Crystal; Space group; experimental value; Method; Remark; Result
Na2Ga2GeS6; Fdd2; -; r²SCAN; -; "ω_max 418 cm⁻¹; frequency of the uppermost LO branch as q → 0 417 cm⁻¹"
C₄H₈MnN₂O₆; C2/c; -; r2SCAN+U+rVV10; -; "ω_max 3393 cm⁻¹; frequency of the uppermost LO branch as q → 0 3393 cm⁻¹; average phonon wavenumber 1014 cm⁻¹; Debye temperature from the mean lattice vibrational frequency 1945 K; largest phonon band gap 1209 cm⁻¹; zero-point energy (ZPE) 188.6 meV atom⁻¹"
KCu(CO₃)F; Pmc2₁; -; r²SCAN; -; "ω_max 1587 cm⁻¹; frequency of the uppermost LO branch as q → 0 1587 cm⁻¹; average phonon wavenumber 448 cm⁻¹; Debye temperature from the mean lattice vibrational frequency 860 K; largest phonon band gap 277 cm⁻¹; zero-point energy (ZPE) 83.4 meV atom⁻¹"
BaLa2CrN4; Cmcm; -; r²SCAN; "has imaginary modes; may be too low, without LO-TO splitting"; ω_max 684 cm⁻¹
SrCaTi2O6; Pmc21; -; r²SCAN; -; "ω_max 829 cm⁻¹; average phonon wavenumber 335 cm⁻¹; Debye temperature from the mean lattice vibrational frequency 643 K; largest phonon band gap 123 cm⁻¹; zero-point energy (ZPE) 62.4 meV atom⁻¹; specific isochoric heat capacity cv at T = 298 K 0.616 kJ/(kg K)"
MgInSb; Pnma; -; r2SCAN+rVV10; -; "ω_max 248 cm⁻¹; average phonon wavenumber 118 cm⁻¹; Debye temperature from the mean lattice vibrational frequency 226 K; largest phonon band gap 48 cm⁻¹; zero-point energy (ZPE) 21.9 meV atom⁻¹; specific isochoric heat capacity cv at T = 298 K 0.277 kJ/(kg K)"
C₄H₁₁GaN₂S₂; P2₁/c; -; r2SCAN+rVV10; -; "ω_max 3337 cm⁻¹; frequency of the uppermost LO branch as q → 0 3337 cm⁻¹; average phonon wavenumber 1218 cm⁻¹; Debye temperature from the mean lattice vibrational frequency 2337 K; largest phonon band gap 867 cm⁻¹; zero-point energy (ZPE) 226.6 meV atom⁻¹"
MnMoO₃(SeO₃)·H₂O; P-1; -; r2SCAN+U; -; "ω_max 3533 cm⁻¹; frequency of the uppermost LO branch as q → 0 3533 cm⁻¹; average phonon wavenumber 585 cm⁻¹; Debye temperature from the mean lattice vibrational frequency 1122 K; largest phonon band gap 1814 cm⁻¹; zero-point energy (ZPE) 108.8 meV atom⁻¹"
InSb-IV; Cmcm; InSb (zincblende, F-43m): Debye temperature 205 K (from elastic constants, referred to 0 K); r2SCAN+rVV10; -; "ω_max 153 cm⁻¹; average phonon wavenumber 86 cm⁻¹; Debye temperature from the mean lattice vibrational frequency 166 K; largest phonon band gap 0 cm⁻¹; zero-point energy (ZPE) 16.0 meV atom⁻¹; specific isochoric heat capacity cv at T = 298 K 0.207 kJ/(kg K)"
BaCuRuO₅; P-1; -; r²SCAN; "has imaginary modes; may be too low, without LO-TO splitting"; ω_max 700 cm⁻¹
Al₄SnS₇; Pmn2₁; -; r²SCAN; -; "ω_max 556 cm⁻¹; frequency of the uppermost LO branch as q → 0 556 cm⁻¹; average phonon wavenumber 263 cm⁻¹; Debye temperature from the mean lattice vibrational frequency 505 K; largest phonon band gap 30 cm⁻¹; zero-point energy (ZPE) 49.0 meV atom⁻¹"
LaGa₂; P6/mmm; -; r²SCAN; -; "ω_max 247 cm⁻¹; average phonon wavenumber 128 cm⁻¹; Debye temperature from the mean lattice vibrational frequency 245 K; largest phonon band gap 0 cm⁻¹; zero-point energy (ZPE) 23.8 meV atom⁻¹; specific isochoric heat capacity cv at T = 298 K 0.259 kJ/(kg K)"
Cs₅Nb₂S₄Cl₉; Immm; -; r2SCAN+rVV10; -; "ω_max 601 cm⁻¹; average phonon wavenumber 164 cm⁻¹; Debye temperature from the mean lattice vibrational frequency 315 K; largest phonon band gap 231 cm⁻¹; zero-point energy (ZPE) 30.6 meV atom⁻¹; specific isochoric heat capacity cv at T = 298 K 0.358 kJ/(kg K)"
La₃PdGa₅O₁₄; P321; -; r²SCAN; has imaginary modes; ω_max 764 cm⁻¹
Zr₃Pd₄; R-3; -; r²SCAN; -; ω_max 198 cm⁻¹
YAP (yttrium monoaluminate); -; -; r²SCAN; -; "ω_max 762 cm⁻¹; frequency of the uppermost LO branch as q → 0 762 cm⁻¹; average phonon wavenumber 406 cm⁻¹; Debye temperature from the mean lattice vibrational frequency 779 K; largest phonon band gap 0 cm⁻¹; zero-point energy (ZPE) 75.5 meV atom⁻¹"